crystal & symmetry & method & result \\
\hline
BaSrSn$_4$ & F$\bar{4}$3m, No. 216 & r²SCAN & ε$_2$^inter(3 eV) 10; ε$_2$^inter(5 eV) 5.1 \\
NiAuSn & F-43m & r²SCAN & ε$_2$^inter(3 eV) 10; ε$_2$^inter(5 eV) 5.8 \\
BaMg6Tl2 & P4/mmm & r²SCAN & ε$_2$^inter(3 eV) 7.4; ε$_2$^inter(5 eV) 1.9 \\
Ni12InSb3 & P4/mmm & r²SCAN & ε$_2$^inter(0.5 eV) 33; ε$_2$^inter(0.75 eV) 52; ε$_2$^inter(1 eV) 61; ε$_2$^inter(1.25 eV) 53; ε$_2$^inter(1.5 eV) 44; ε$_2$^inter(2 eV) 18 \\